formula & symmetry & theory & result \\
\hline
tetragonal barium tritelluride & P-42$_{1}$m & the study of doping limits (r2SCAN, against HSE06's band edges) & n-type doping limit below the conduction-band bottom 0.335 eV; p-type doping limit above the valence-band top -0.01 eV \\
triclinic rhenium ditelluride & P-1 & the study of doping limits (r2SCAN+rVV10, against HSE06's band edges) & n-type doping limit below the conduction-band bottom -0.45 eV; p-type doping limit above the valence-band top -1.01 eV; lower doping limit -1.01 eV \\
monoclinic Sn$_{3}$WTe$_{3}$Se$_{2}$ & Pc & the study of doping limits (r2SCAN+rVV10, against HSE06's band edges) & n-type doping limit below the conduction-band bottom -0.11 eV \\
orthorhombic KInGe$_{4}$Se$_{6}$S$_{4}$ & C222$_{1}$ & the study of doping limits (r2SCAN+rVV10, against HSE06's band edges) & n-type doping limit below the conduction-band bottom 0.89 eV; p-type doping limit above the valence-band top 0.88 eV; lower doping limit 0.88 eV \\
Zn4Se3S & R3m & the study of doping limits (r2SCAN+rVV10, against HSE06's band edges) & n-type doping limit below the conduction-band bottom 0.02 eV; p-type doping limit above the valence-band top -0.55 eV; lower doping limit -0.55 eV \\